Calculated properties

[r2SCAN] Sc4Sr2As3O2 (space group No. 139): Sr 4d partial density of states at the Fermi level per eV per Sr atom = 0.36, Sc 3d partial density of states at the Fermi level per eV per Sc atom = 0.77, As 4s partial density of states at the Fermi level per eV per As atom = 0.003, As 4p partial density of states at the Fermi level per eV per As atom = 0.048, O 2p partial density of states at the Fermi level per eV per O atom = 0.045
[r2SCAN+rVV10] Sr-Al compound SrAl (space group No. 194): Sr 4d partial density of states at the Fermi level per eV per Sr atom = 0.43, Al 3p partial density of states at the Fermi level per eV per Al atom = 0.24
[r2SCAN] Hf2Pd3Zn (space group P4mm): Hf 5d partial density of states at the Fermi level per eV per Hf atom = 0.59, Pd 4d partial density of states at the Fermi level per eV per Pd atom = 0.11, Zn 3d partial density of states at the Fermi level per eV per Zn atom = 0.007
[r2SCAN] Sc-Pd compound Sc2Pd (space group No. 227): Sc 3d partial density of states at the Fermi level per eV per Sc atom = 0.78, Pd 4d partial density of states at the Fermi level per eV per Pd atom = 0.10